Computed values

Compound & Space group & Method & Remark & Result \\
\hline
Co$_4$MoTa & F-43m & MS-PBEl & doubtful: a missing or small moment may come from starting with too little spin, or none & unit cell volume (24 atoms) 287.2 Å³ \\
PrCm$_5$N$_6$ & C2/m & r2SCAN meta-GGA & - & unit cell volume (24 atoms) 390.0 Å³ \\
PtRuMnTa & Pmmm & r2SCAN meta-GGA & - & unit cell volume (4 atoms) 59.84 Å³; volume per atom 14.96 Å³ \\
PtAgPS$_2$ & Cmc2$_1$ & r2SCAN meta-GGA & - & unit cell volume 367.6 Å³; number of formula units Z 4 \\
Cd$_7$S$_5$Se$_2$ & R3m & Stillinger-Weber (force field) & - & unit cell volume (hexagonal axes) 1076 Å³; number of formula units Z 3 \\
ordered InAs$_{0.25}$P$_{0.75}$ & P-43m & SevenNet-0 (machine-learned potential) & - & unit cell volume (8 atoms) 215.9 Å³ \\
Pb$_5$S$_2$SeTe$_2$ & Imm2 & SevenNet-0 (machine-learned potential) & - & unit cell volume 619.6 Å³; number of formula units Z 2 \\
NdPmBr3 & C2/m & r2SCAN+rVV10 & - & unit cell volume 632.8 Å³; number of formula units Z 4 \\
Bi$_4$Ga$_4$CdSe & R3m & r2SCAN meta-GGA & - & unit cell volume (hexagonal axes) 944.2 Å³; number of formula units Z 3 \\
ScKO$_2$ & R-3m & r2SCAN meta-GGA & - & unit cell volume (hexagonal axes, Z = 3) 163.8 Å³ \\
MnTi2Cl6 & C2/c & r2SCAN+U & - & unit cell volume (36 atoms) 874.1 Å³; volume per atom 24.28 Å³ \\
CuPt & Pmmn & vdW-DF-cx & - & unit cell volume (4 atoms) 54.07 Å³; volume per atom 13.52 Å³ \\
Pb$_2$Mo & P6$_2$22 & DFT (PBE) & - & unit cell volume 204.1 Å³; number of formula units Z 3; volume per atom 22.67 Å³ \\
tetragonal trirutile Ta$_2$CrO$_6$ & - & r2SCAN+U & - & unit cell volume 204.1 Å³; number of atoms in the cell 18 \\
Al$_6$N$_5$As & P31m & DFT (PBEsol) & - & unit cell volume 143.2 Å³; number of atoms in the cell 12; volume per atom 11.94 Å³ \\
Ti$_2$ZrN$_3$ & P4/nmm & DFT (PBEsol) & - & unit cell volume 123.0 Å³; number of formula units Z 2 \\
MgCd & P4/mmm & HSE06 hybrid DFT & doubtful: it relaxed to a cell whose proportions differ from the given one's by over 8% & unit cell volume 42.86 Å³; number of formula units Z 1 \\
Pd$_6$Si$_2$P & P-62m & r2SCAN meta-GGA & - & unit cell volume 127.1 Å³; number of formula units Z 1 \\
AlBP2 & R3m & r2SCAN meta-GGA & - & unit cell volume (hexagonal axes, Z = 3) 191.9 Å³ \\
B2 TlMg & - & DFT (PBE) & - & unit cell volume 50.05 Å³; number of atoms in the cell 2 \\
Ni$_2$PtIrSi$_4$ & Pm & DFT (PBEsol) & - & unit cell volume (8 atoms) 105.4 Å³ \\
Sn$_3$CoFe$_2$ & Cmmm & r2SCAN meta-GGA & - & unit cell volume (12 atoms) 219.0 Å³; volume per atom 18.25 Å³ \\
Ga$_8$PdLu$_2$ & P4/mmm & PW91 & - & unit cell volume (11 atoms) 204.0 Å³; volume per atom 18.54 Å³ \\
LuNiSi3 & Cmmm & r2SCAN meta-GGA & - & unit cell volume (Z = 4) 312.4 Å³; volume per atom 15.62 Å³ \\